Simulation summary

zinc-blende Si₀.₅Ge₀.₅, (110)-plane biaxial strain: -1% by HSE06 hybrid DFT => computed minimum direct band gap 2.674 eV